Computed values

r2SCAN gives rhombohedral KIO3 [R3m] (on the r2SCAN+D4 structure) (remark: of the electrons alone, at long wavelengths) a refractive index of 1.87 and a birefringence of 0.144. In the lab, KIO3 (P1) shows a refractive index of 1.8317 (at 589 nm, middle principal value).

PBE0 gives orthorhombic lead hafnate [Pbam, No. 55] (remark: of the electrons alone, at long wavelengths) a refractive index of 2.27 and a birefringence of 0.0364.

LDA predicts that double perovskite strontium yttrium tantalate (remark: of the electrons alone, at long wavelengths) has a refractive index of 2.11 and a birefringence of 0.0132.

r²SCAN with independent particles and HSE06's gap, at 589 nm gives rhombohedral boron carbide (on the r2SCAN structure) a refractive index of 2.90 and a birefringence of 0.353. When B4C (R-3m) is measured, the refractive index is 3.19 (at 18500 nm).

r2SCAN gives Be4TeO7 [F-43m, No. 216] a refractive index of 1.77.

r2SCAN gives rock-salt strontium oxide (on the r2SCAN+rVV10 structure) (remark: of the electrons alone, at long wavelengths) a refractive index of 1.88 and a birefringence of 0.000. Experiment gives it a refractive index of 1.87 (average index).

r²SCAN0, of the electrons alone, at long wavelengths predicts that Cs2KBa2W2O8(AsO4) [P-1, No. 2] has a refractive index of 1.587 and a birefringence of 0.008.

PBEsol gives barium gadolinium niobate double perovskite [I4/m, No. 87] (remark: of the electrons alone, at long wavelengths) a refractive index of 2.25 and a birefringence of 0.0264.

HSE06+D3 gives Mg3(BO3)2 [Pnnm] (remark: of the electrons alone, at long wavelengths) a refractive index of 1.65 and a birefringence of 0.0206. When it is measured, the refractive index is 1.6748 (kotoite, orthorhombic, at 589 nm, greatest principal value).